DFT results

Formula & Symmetry & Theory & ΔEf [eV atom⁻¹] \\
\hline
NaGe3P3 & Pmc21 & HSE06 & -0.21 \\